First-principles data

Formula; Space group; Theory; Cell volume V [Å³]; Number of formula units Z
In2TeS5; #8; r2SCAN+rVV10; 3099; 16
SnTiS4; #164; SevenNet-l3i5+D3(BJ) (machine-learned potential); 121.2; 1